DFT results

Compound; Space group; Method; Remark; Result
LuYO2(O2); Cm; r²SCAN; signs depend on the cell's orientation; "clamped-ion electro-optic coefficient r33 -0.16 pm/V; clamped-ion electro-optic coefficient r11 0.20 pm/V; clamped-ion electro-optic coefficient r13 -0.15 pm/V; clamped-ion electro-optic coefficient r53 0.06 pm/V; clamped-ion electro-optic coefficient r42 -0.02 pm/V; clamped-ion electro-optic coefficient r21 -0.02 pm/V"
Sc2TeO6; P321; r²SCAN; signs depend on the cell's orientation; "clamped-ion electro-optic coefficient r41 0.00 pm/V; clamped-ion electro-optic coefficient r11 0.10 pm/V"
AgCd2GaTe4; I-42m; r2SCAN and r2SCAN+rVV10; signs depend on the cell's orientation; "clamped-ion electro-optic coefficient r41 5.65 pm/V; clamped-ion electro-optic coefficient r63 5.63 pm/V"
c-Na3PS4; -; r²SCAN; signs depend on the cell's orientation; clamped-ion electro-optic coefficient r41 -2.59 pm/V
monoclinic P2S7Zn2; C2, monoclinic; r²SCAN; signs depend on the cell's orientation; "clamped-ion electro-optic coefficient r12 2.80 pm/V; clamped-ion electro-optic coefficient r61 2.98 pm/V; clamped-ion electro-optic coefficient r32 -1.98 pm/V; clamped-ion electro-optic coefficient r43 -2.24 pm/V; clamped-ion electro-optic coefficient r63 -0.89 pm/V; clamped-ion electro-optic coefficient r22 0.34 pm/V"
Sc2P3N7; P-421m; r²SCAN; signs depend on the cell's orientation; "clamped-ion electro-optic coefficient r63 0.12 pm/V; clamped-ion electro-optic coefficient r41 0.12 pm/V"
monoclinic MgSe3Zn2; Cc, monoclinic; r²SCAN; signs depend on the cell's orientation; "clamped-ion electro-optic coefficient r33 2.16 pm/V; clamped-ion electro-optic coefficient r62 1.46 pm/V; clamped-ion electro-optic coefficient r11 -1.45 pm/V; clamped-ion electro-optic coefficient r21 1.47 pm/V; clamped-ion electro-optic coefficient r42 -1.04 pm/V; clamped-ion electro-optic coefficient r23 -1.06 pm/V"
orthorhombic FGeN; Cmc2_1, orthorhombic; r2SCAN and r2SCAN+rVV10; signs depend on the cell's orientation; "clamped-ion electro-optic coefficient r13 1.28 pm/V; clamped-ion electro-optic coefficient r51 1.31 pm/V; clamped-ion electro-optic coefficient r33 1.12 pm/V; clamped-ion electro-optic coefficient r23 -0.18 pm/V; clamped-ion electro-optic coefficient r42 -0.13 pm/V"